According to HSE06, ScHfO [P4/nmm] has a minimum optical phonon frequency ω_min at the Γ point (imaginary modes negative) of 103.7 cm⁻¹.
At the PBEsol level, AgCu₂W [P4/mmm] shows an average volume per atom of 14 A^3/atom.
At the r2SCAN+rVV10 level, HfMoS₆Sn [P3m1] (under 2 GPa) shows an electronic density of states near the Fermi level (within about 0.2 eV) of 0.185 states/eV per atom.
According to r2SCAN + spin-orbit coupling, Mn₆NiPt [P4/mmm] has a μ_orb of Ni (spins ∥ c) of 0.016 μ_B, a μ_orb of Pt (spins ∥ c) of 0.022 μ_B and an orbital moment per Ni atom (M ∥ a) of 0.020 μ_B.